Simulation summary

YSc5Ga3 (P6322) by PBE => net moment 0.00 μB per formula unit
La6SnSb (Fm-3m) by r2SCAN+rVV10 => net moment 0.00 μB per formula unit
Tl2Hg2PaI6 (C2/m) by r2SCAN+rVV10 => net moment 0.00 μB per formula unit
copper scandium oxide (CuScO2) (P3m1) by r2SCAN+U => net moment 0.00 μB per formula unit
Fe5Ga2Sn (I4/mmm) by PBEsol (remark: another spin order may be lower) => net moment 8.57 μB per formula unit
Zr6Nb2O17 (C2) by r2SCANh => net moment 0.00 μB per formula unit
SrGa8Ge3Br32 (C2/m) by rev-vdW-DF2 => net moment 0.00 μB per formula unit
cesium sodium lanthanum bromide (Cs2NaLaBr6) (I4/m) by r2SCAN+rVV10 => net moment 0.00 μB per formula unit
Sr2FeWSe6 (Fm-3m) by LDA (remark: another spin order may be lower) => net moment 3.64 μB per formula unit
Pd2SbAs (P-6m2) by PBEsol => net moment 0.00 μB per formula unit
MnCo (Pmma) by PBEsol => net moment 0.00 μB per formula unit
Ba2MoO5 (P4mm) by r²SCAN => net moment 0.00 μB per formula unit
TaNb2Co6Ga3 (Immm) by HSE03 (remark: another spin order may be lower) => net moment 6.26 μB per formula unit
B2 terbium bismuthide by r2SCAN+rVV10 (remark: 4f moments left out; the magnetic order is undecided) => net moment 0.09 μB per formula unit
Zr4Mn5Ni3 (Amm2) by r²SCAN => net moment 7.40 μB per formula unit
SmMgAu4Al5 (I-4m2) by PBEsol (remark: 4f moments left out) => net moment 0.00 μB per formula unit
YAl3N4 (Pmc21) by r²SCAN => net moment 0.00 μB per formula unit
Ni2Pt3 (I4/mmm) by r²SCAN => net moment 3.0 μB per formula unit
strontium bromate (Sr(BrO3)2) (Cc) by r²SCAN => net moment 0.00 μB per formula unit
LiCu3Co6O12 (P-31m) by r²SCAN (remark: the magnetic order is undecided) => net moment 0.20 μB per formula unit
Pt2Fe5Pd (I4/mmm) by PBEsol (remark: another spin order may be lower) => net moment 14.76 μB per formula unit
2H-silver nickelate (P63/mmc) by PBE => net moment 0.95 μB per formula unit
uranium trisilicide (USi3) (Pm-3m) by PBE => net moment 0.00 μB per formula unit
FeOCl (Pmmn) by rVV10 (remark: not the ground state) => net moment 3.97 μB per formula unit
HfIrZn (Pnma) by r²SCAN => net moment 0.00 μB per formula unit
MgCu3O4 (I4mm) by rev-vdW-DF2 (remark: another spin order may be lower) => net moment 0.79 μB per formula unit
MgIn2GeN4 (I-4) by r²SCAN => net moment 0.00 μB per formula unit
Ti3SbH (Pm-3m) by PBEsol => net moment 0.00 μB per formula unit
FrCrSe2 (R-3m) by DD-r2SCANH (remark: another spin order may be lower) => net moment 3.0 μB per formula unit
CoPtCu (Imm2) by HSE06 (remark: another spin order may be lower) => net moment 2.58 μB per formula unit
MgPtAs (F-43m) by PBEsol => net moment 0.00 μB per formula unit
Ca3Pd2O6 (C2/c) by r²SCAN => net moment 0.00 μB per formula unit